- ScFe2RuC (P4/mmm, no. 123): r2SCAN meta-GGA DOS at EF 0.34 per eV per atom
- Sr3Al2Ge2 (Immm, no. 71): r2SCAN meta-GGA DOS at EF 0.27 per eV per atom
- SrPt2GaGe (P4/nmm, no. 129): r2SCAN meta-GGA DOS at EF 0.54 per eV per atom
- La2Ru2In (Immm, no. 71): r2SCAN meta-GGA DOS at EF 0.87 per eV per atom
- La2Ni3AuAs4 (P-4m2, no. 115): r2SCAN meta-GGA DOS at EF 0.40 per eV per atom
- SrCu6Si4 (P-6m2, no. 187): r2SCAN meta-GGA DOS at EF 0.32 per eV per atom
- MnRhIr2 (I-4m2): r2SCAN meta-GGA DOS at EF 0.90 per eV per atom
- Pt3Tl2 (P63/mmc): r2SCAN meta-GGA DOS at EF 0.10 per eV per atom